Fm-3m NaF(100)/Fm-3m PbS(100) heterointerface, coincidence cell 2 by r²SCAN+rVV10 with HSE06 band edges -> valence band offset Ev(NaF) − Ev(PbS) -4.54 eV, conduction band offset Ec(NaF) − Ec(PbS) 3.86 eV
F-43m AlAs(110)/I-42d CdSiAs2(110) heterointerface, coincidence cell 3 by HSE06 (remark: this method missed its lab check) -> valence band offset Ev(AlAs) − Ev(CdSiAs2) -0.29 eV, conduction band offset Ec(AlAs) − Ec(CdSiAs2) 0.22 eV
I-42d CuInS2(110)/I-42d ZnGeP2(110) heterointerface by HSE06 (remark: not checked against measurements) -> valence band offset Ev(CuInS2) − Ev(ZnGeP2) -0.17 eV, conduction band offset Ec(CuInS2) − Ec(ZnGeP2) -0.84 eV
R-3 CrI3(0001)/R-3m BaSiF6(11-20) heterointerface by r²SCAN+rVV10 with HSE06 band edges -> valence band offset Ev(CrI3) − Ev(BaSiF6) 4.35 eV, conduction band offset Ec(CrI3) − Ec(BaSiF6) -4.49 eV
P4/nmm AcOBr(001)/C2/m Ga2O3(100) heterointerface by r²SCAN+rVV10 with HSE06 band edges -> valence band offset Ev(AcOBr) − Ev(Ga2O3) 0.247 eV, conduction band offset Ec(AcOBr) − Ec(Ga2O3) 1.26 eV
Pca21 Bi2MoO6(110)/Fd-3m Si(100) heterointerface, coincidence cell 2 by r²SCAN+rVV10 with HSE06 band edges -> valence band offset Ev(Bi2MoO6) − Ev(Si) -2.30 eV, conduction band offset Ec(Bi2MoO6) − Ec(Si) -0.373 eV
I41/amd NbBO4(100)/P-3m1 HfSe2(0001) heterointerface by r²SCAN+rVV10 with HSE06 band edges -> valence band offset Ev(NbBO4) − Ev(HfSe2) -2.86 eV, conduction band offset Ec(NbBO4) − Ec(HfSe2) 0.442 eV
I4/mmm Ba2ZrO4(001)/R-3m CuGaO2(01-12) heterointerface by r²SCAN+rVV10 with HSE06 band edges -> valence band offset Ev(Ba2ZrO4) − Ev(CuGaO2) -1.33 eV, conduction band offset Ec(Ba2ZrO4) − Ec(CuGaO2) 0.84 eV
Ia-3d Gd3Ga5O12(110) on R-3m CsICl2(10-11) by r²SCAN+rVV10 with HSE06 band edges (remark: 4f levels left out) -> valence band offset Ev(Gd3Ga5O12) − Ev(CsICl2) -0.325 eV, conduction band offset Ec(Gd3Ga5O12) − Ec(CsICl2) 1.67 eV
F-43m ZnSe(110)/Pm-3m SrZrO3(100) heterointerface, coincidence cell 3 by r²SCAN+rVV10 with HSE06 band edges -> valence band offset Ev(ZnSe) − Ev(SrZrO3) 1.91 eV, conduction band offset Ec(ZnSe) − Ec(SrZrO3) -0.597 eV
R-3m SnSb2Te4(0001)/Pbam Bi2Al4O9(010) heterointerface by r²SCAN+rVV10 with HSE06 band edges -> valence band offset Ev(SnSb2Te4) − Ev(Bi2Al4O9) 1.76 eV, conduction band offset Ec(SnSb2Te4) − Ec(Bi2Al4O9) -1.88 eV
R-3m Sr2NI(10-14)/R-3m RbHoSe2(10-14) heterointerface by r²SCAN+rVV10 with HSE06 band edges (remark: 4f levels left out) -> valence band offset Ev(Sr2NI) − Ev(RbHoSe2) -1.01 eV, conduction band offset Ec(Sr2NI) − Ec(RbHoSe2) -0.78 eV
Pm-3m CsAu(110)/Fm-3m MnO(100) heterointerface by r²SCAN+rVV10 with HSE06 band edges -> valence band offset Ev(CsAu) − Ev(MnO) 0.64 eV, conduction band offset Ec(CsAu) − Ec(MnO) -1.29 eV
Fm-3m GeTe(100) on Pnnm In4Se3(010) by r²SCAN+rVV10 with HSE06 band edges -> valence band offset Ev(GeTe) − Ev(In4Se3) 0.583 eV, conduction band offset Ec(GeTe) − Ec(In4Se3) 0.241 eV
Pnma SnSe(100)/P63/mmc InSe(0001) heterointerface by r²SCAN+rVV10 with HSE06 band edges -> valence band offset Ev(SnSe) − Ev(InSe) 0.948 eV, conduction band offset Ec(SnSe) − Ec(InSe) 0.809 eV
P-3m1 CaMg2Sb2(0001)/P-3m1 Ge2Sb2Te5(0001) heterointerface by r²SCAN+rVV10 with HSE06 band edges -> valence band offset Ev(CaMg2Sb2) − Ev(Ge2Sb2Te5) 0.32 eV, conduction band offset Ec(CaMg2Sb2) − Ec(Ge2Sb2Te5) 1.16 eV